Computed values

| crystal | space group | method | result |
|---|---|---|---|
| Hf5O2N5 | C2/m | r²SCAN | DOS at the Fermi level (SOC included) 0.08 per eV per atom; atomization energy per atom with SOC 7.29 eV per atom |
| Al4Au3MgLa2 | P-4m2 | r²SCAN | DOS at the Fermi level (SOC included) 0.45 per eV per atom |
| Lu2Ca2CSb2 | I4/mmm | r2SCAN+rVV10 | DOS at the Fermi level (SOC included) 0.03 per eV per atom |
| BiSc4S2 | Cmcm | r²SCAN | DOS at the Fermi level (SOC included) 0.39 per eV per atom |
| Sn2InPt2PdCe3 | Amm2 | r²SCAN | DOS at the Fermi level (SOC included) 0.81 per eV per atom |
| InPtRh2B | P4/mmm | r²SCAN | DOS at the Fermi level (SOC included) 0.10 per eV per atom |
| ZnAu2Sb | C2/m | r²SCAN | DOS at the Fermi level (SOC included) 0.35 per eV per atom |
| Bi2Sc3Se | C2/m | r2SCAN+rVV10 | DOS at the Fermi level (SOC included) 0.45 per eV per atom |
| Ga3Pt3Ni2 | P6_3/mcm | r²SCAN | DOS at the Fermi level (SOC included) 0.39 per eV per atom |
| La8CuAu2 | C2/m | r²SCAN | DOS at the Fermi level (SOC included) 0.89 per eV per atom |
| Sc5HfP6 | C2/m | r²SCAN | DOS at the Fermi level (SOC included) 0.17 per eV per atom; atomization energy per atom with SOC 5.54 eV per atom |
| Pt9RhY2 | P4/mmm | r²SCAN | DOS at the Fermi level (SOC included) 0.85 per eV per atom; atomization energy per atom with SOC 5.62 eV per atom |
| IrCeH3 | Cmcm | r²SCAN | DOS at the Fermi level (SOC included) 0.22 per eV per atom |
| Bi3Zr10Sb3 | P-62m | r²SCAN | DOS at the Fermi level (SOC included) 0.80 per eV per atom |
| SnRhCrO6 | P4_2nm | r2SCAN+U | DOS at the Fermi level (SOC included) 0.06 per eV per atom |
| SnAu2Mg2 | P4/mbm | r²SCAN | DOS at the Fermi level (SOC included) 0.28 per eV per atom |